Computed values

formula; space group; system; functional; result
AgCuGa2Se4; I-4; Si on Ga's site, site 2b at 0 0 0.5; r2SCAN with HSE06 band edges; "charge-state transition level (+1/0) referenced to the VBM 1.30 eV; charge-state transition level (+1/0) under the CBM 0.01 eV"
Li4Ta3NbO12; R3; Nb vacancy; DFT-HSE06; "charge-state transition level (0/−5) referenced to the VBM 2.20 eV; charge-state transition level (0/−5) under the CBM 2.98 eV"